Computed values

Q: What does PET-OMAD-S (machine-learned potential) give for tetragonal Al<sub>4</sub>P<sub>3</sub>As (P-4m2, tetragonal)?
A: The lowest zone-centre optic mode frequency (negative when imaginary) is 89.28 cm⁻¹, the coefficient of linear expansion at 300 K averaged over the three principal axes is 3.180 ppm/K, the overall Grueneisen parameter (T = 300 K) is 0.452, the C<sub>p</sub>(300 K) is 169.04 J/(mol K) and the entropy at 298.15 K is 185.52 J/(mol K).